r²SCAN+D4 predicts that LiAuC₂ (P-6m2, No. 187) has a computed bandgap energy of 1.47 eV.
r²SCAN+rVV10 predicts that Sr₃GaGeN₂ (P2₁/m, No. 11) has a computed bandgap energy of 0.00 eV.
HSE06 gives Rb₂SnTe₅ (I4/mcm, No. 140) a computed minimum direct band gap of 1.11 eV and a computed E_g (with SOC) of 1.05 eV.
r²SCAN predicts that VRuIrZn (P4/nmm, No. 129) has a bulk elastic modulus of 263 GPa.
band alignment (HSE06, as a correction to r²SCAN+rVV10) gives the (110) surface of CuInTe2 (I-42d) (against: TiO2) a CBO vs rutile TiO₂ (HSE06) of 0.80 eV, a hole barrier Φ_h from rutile TiO₂ at the HSE06 level of -3.17 eV and a lower of the electron and hole barriers from rutile TiO₂ at the HSE06 level of -3.17 eV.
PET-MAD-S 1.6+D3(BJ) (machine-learned potential) predicts that a nanosheet of TiSn₂S₆ (C2/m, No. 12) (1L) has a cleavage energy E_cl of 0.34 J/m2.
HSE06 gives BaMgN₂H₂ (I4/mcm, No. 140) an average volume per atom of 11.9 A^3/atom.
r²SCAN+rVV10, averaged at 300 K gives YSc2Se3I3 (Pmmn) a mean hole effective mass m_h* of 0.61 mₑ.